| Compound | Space group | Method | Formation enthalpy [eV atom⁻¹] |
|---|---|---|---|
| orthorhombic Dy$_{2}$FeN$_{3}$ | Immm, No. 71 | DFT-r2SCAN | -1.43 |
| cubic AgCaInZn | F$\bar{4}$3m, No. 216 | DFT-r2SCAN | -0.30 |
| orthorhombic Co$_{2}$N | Cmmm, No. 65 | DFT-r2SCAN | 0.20 |
| cubic LiPd$_{2}$Sn | Fm$\bar{3}$m, No. 225 | DFT-r2SCAN | -0.64 |